Compound; Space group; System; Theory; Remark; Result
Rb2PbGeBr6; P21/c; -; r2SCAN+rVV10; -; "Vzz(Ge) 0.61 ×10²¹ V/m²; (Vxx − Vyy)/Vzz at the Ge site 0.35; magnitude of the Ge quadrupole coupling constant 2.89 MHz; highest Ge NQR frequency 0.476 MHz"
BaZn2F6 (barium zinc fluoride); C2/m; -; r²SCAN; -; "shear elastic modulus 20.1 GPa; Young's modulus E 53.9 GPa; negative ratio of transverse to axial strain 0.34; mass per unit volume 4.43 g/cm3; hydrostatic bulk modulus 53.5 GPa; universal anisotropy factor AU 1.7"
Ti3RhIr2Ga3; P-62m; -; r²SCAN; -; calculated band gap Eg 0.00 eV
Sr2Ca2As2O; I4/mmm; -; HSE06 with spin–orbit coupling; -; "undoped a-axis Seebeck coefficient at 900 K -375 uV/K; Seebeck coefficient Sc of the undoped material at 900 K -532 uV/K"
wurtzite beryllium selenide; -; -; TASK; -; calculated smallest vertical gap minus fundamental gap at the TASK level 0.94 eV
CdMoTeO6 (cadmium telluromolybdate); P-421m; self-trapped electron; r2SCAN+rVV10; -; "polaron stabilization energy 0.66 eV; energy level below the conduction band minimum 1.62 eV; distortion energy E_dist 0.96 eV; hopping barrier 0.33 eV"
C8H14O4; P1; -; r2SCAN+rVV10; -; "density-of-states mass of conduction electrons 7.7 m0; conduction-band effective DOS at 300 K 5.3e+20 cm^-3; energy difference between the first and second conduction bands 0.62 eV; effective mass of a hole (m*h) 6.8 m0; density of states effective mass of holes 10 m0; effective density of states in the valence band at 300 K 8.1e+20 cm^-3"
MnPtO4 (manganese platinum oxide); Cmmm; -; r2SCAN+U; -; ΔEf -1.26 eV atom⁻¹
Li2SnGeTe4; Fmm2; -; PET-OMat-S (machine-learned potential); -; bulk modulus B0 17 GPa
YCu3Au2 intermetallic; P6/mmm; -; r²SCAN; -; "average QTAIM charge of Y 1.83 e; average QTAIM charge of Cu -0.03 e; average QTAIM charge of Au -0.88 e"
YBO3 (yttrium borate); Pnma; -; r²SCAN; -; non-SOC r2SCAN band gap 5.52 eV
F-43m InP(110) on Fd-3m ZnGa2O4(110); -; -; r2SCAN+rVV10 with HSE06 band edges; -; "valence band offset ΔEv (positive if lower in ZnGa2O4) 2.44 eV; conduction band offset ΔEc (positive if lower in ZnGa2O4) -0.60 eV"
Ca7Ge2NbN9; P21/m; -; r²SCAN; -; energy separation between the two highest valence bands 0.02 eV
Ni6SiB2; Immm; -; r²SCAN; -; "reflectivity at 450 nm 52 %; reflectivity at 550 nm 57 %; reflectivity at 633 nm 59 %; reflectivity at 650 nm 59 %"
K3PaTi2Te6 (potassium protactinium titanium telluride); C2/m; -; r2SCAN+rVV10; -; DOS at EF 0.22 per eV per atom
zircon-type YAsO4; I41/amd; As on Y's site, in the growth that favours it most; r2SCAN with HSE06 band edges; further charges may be stable; "E_f(q = +2, EF = E_VBM) -0.24 eV; E_f(q = +1, EF = E_VBM) 0.47 eV; E_f(q = 0, EF = E_VBM) 1.50 eV"